First-principles data

Calculations on NbW2TiO8 [Cmmm] with PET-OMat-S (machine-learned potential) (remark: doubtful: it relaxed to a cell whose proportions differ from the given one's by over 8%) yield a unit cell volume of 287.7 Å³ and a number of atoms in the cell of 24.

Calculations on Cs4ZnAsP [R3m, no. 160] with LDA yield a unit cell volume (hexagonal axes, 21 atoms) of 838.3 Å³ and a volume per atom of 39.92 Å³.

With PET-OMat-S (machine-learned potential), we obtain for HfNbGe2 [R-3m, no. 166] a unit cell volume (hexagonal axes) of 229.6 Å³ and a number of atoms in the cell of 12.

Calculations on Co2NiGa3 [P-3m1, no. 164] with PBE yield a unit cell volume (Z = 1) of 73.20 Å³.

Calculations on boron phosphide [R3m, no. 160] with LDA yield a unit cell volume (hexagonal axes, 6 atoms) of 92.28 Å³ and a volume per atom of 15.38 Å³.

Calculations on Ag2LiRhH6 [P-3m1, no. 164] with optB88-vdW yield a unit cell volume of 123.9 Å³, a number of formula units Z of 1 and a volume per atom of 12.39 Å³.

With WC, we obtain for delafossite LaCuO2 [R-3m] a unit cell volume (hexagonal axes) of 213.6 Å³ and a number of atoms in the cell of 12.

With r2SCAN, we obtain for Pb2ZnSSe2 [P3m1, no. 156] a unit cell volume (12 atoms) of 373.4 Å³ and a volume per atom of 31.12 Å³.

Calculations on Zr2NiPt [Pmc2_1, no. 26] with HSE06 yield a unit cell volume (Z = 2) of 142.7 Å³.

Calculations on CoPdSi [F-43m, no. 216] with LDA yield a unit cell volume (Z = 4) of 157.3 Å³.

Calculations on HfSnO4 [P-4m2] with RPBE yield a unit cell volume of 72.73 Å³ and a number of formula units Z of 1.

With r²SCAN+rVV10, we obtain for Li3Cd4SbTe8 [P-4] a unit cell volume of 528.8 Å³, a number of atoms in the cell of 16 and a volume per atom of 33.05 Å³.

Calculations on KNaSb2S4 [P-1, no. 2] with r²SCAN+rVV10 yield a unit cell volume of 416.3 Å³, a number of atoms in the cell of 16 and a volume per atom of 26.02 Å³.

Calculations on Heusler LiPd2Si with PBE yield a unit cell volume (Z = 4) of 210.7 Å³ and a volume per atom of 13.17 Å³.

With PBEsol, we obtain for Mn2FeNi2 [C2/m] a unit cell volume of 105.6 Å³ and a number of atoms in the cell of 10.

With r2SCAN, we obtain for Nb5Ru3 [Cmmm, no. 65] a unit cell volume of 259.2 Å³ and a number of formula units Z of 2.

Calculations on Th2SbTe [R-3m, no. 166] with r2SCAN yield a unit cell volume (hexagonal axes) of 384.2 Å³ and a number of formula units Z of 3.

Calculations on ZrMoWO8 [P3m1, no. 156] with rVV10 (remark: doubtful: it relaxed to a cell whose proportions differ from the given one's by over 8%) yield a unit cell volume of 176.3 Å³, a number of formula units Z of 1 and a volume per atom of 16.03 Å³.

With MACE-MPA-0 (machine-learned potential), we obtain for Y4PSe2S [P2/m] a unit cell volume (8 atoms) of 185.1 Å³.

With r²SCAN+SOC, we obtain for InGa5As5Sb [P3m1, no. 156] a unit cell volume of 296.6 Å³ and a number of atoms in the cell of 12.

With r²SCAN+rVV10, we obtain for Cs2Rb2CdP2 [R-3m, no. 166] a unit cell volume (hexagonal axes) of 882.6 Å³ and a number of formula units Z of 3.

With r2SCAN, we obtain for ZnO [P42/mnm] a unit cell volume (8 atoms) of 98.75 Å³.

Calculations on vanadium digermanide [I4/mmm, no. 139] with r²SCAN+SOC yield a unit cell volume of 86.84 Å³, a number of atoms in the cell of 6 and a volume per atom of 14.47 Å³.

Calculations on TaAgAu2 [R3m, no. 160] with r2SCAN yield a unit cell volume (hexagonal axes) of 210.7 Å³, a number of formula units Z of 3 and a volume per atom of 17.56 Å³.